Task: estimate the r²SCAN result for NbCo5Ga4 (P4/mmm).
Answer: maximum integrated spin magnetization within an atomic sphere 1.36 μB

Q: What does r²SCAN give for Na2TcF7 (C2/c)?
A: The maximum integrated spin magnetization within an atomic sphere is 1.15 μB.

Task: estimate the r²SCAN result for VSb2 (I4/mcm).
Answer: maximum integrated spin magnetization within an atomic sphere 2.14 μB

Q: What does r²SCAN+U give for Rb2NpPuO6 (Fm-3m)?
A: The maximum integrated spin magnetization within an atomic sphere is 3.53 μB.